{"compound": "Ni7Pt2", "space_group": "P-31m", "method": "PBEsol+DMFT", "electronic specific-heat coefficient γ [mJ/(mol K²)]": 124.92}